Q: What does r²SCAN-L give for K4Ge(P2S6)2 [C2/c]?
A: The volume of the unit cell is 2209 Å³, the number of atoms in the cell is 84 and the volume per atom is 26.30 Å³.

Task: estimate the PET-OMAD-S (machine-learned potential) result for Nb2WB6 [R-3m, rhombohedral].
Answer: unit cell volume (hexagonal axes, 27 atoms) 241.5 Å³

Q: What does DFT (r2SCAN) give for ScWFe [Imma]?
A: The unit cell volume is 196.6 Å³ and the number of atoms in the cell is 12.

Q: What does DFT (PBEsol) give for SnZn2SeTe2 [P3m1, trigonal]?
A: The unit cell volume is 179.6 Å³ and the number of formula units Z is 1.

Task: estimate the DFT (r2SCAN) result for CuSc2O4 [P21/c, monoclinic].
Answer: unit cell volume (28 atoms) 322.8 Å³

Q: What does DFT (PBEsol) give for CsMg4P2As [P4/mmm, tetragonal]?
A: The unit cell volume is 202.5 Å³, the number of formula units Z is 1 and the volume per atom is 25.31 Å³.

Task: estimate the SevenNet-0 (machine-learned potential) result for GeHf2O6 [C222, orthorhombic].
Answer: cell volume V 400.7 Å³ and number of formula units Z 2

Q: What does PET-OMAD-S (machine-learned potential) give for Ti2RuRh5 [I4/mmm, tetragonal]?
A: The unit cell volume (Z = 2) is 219.1 Å³.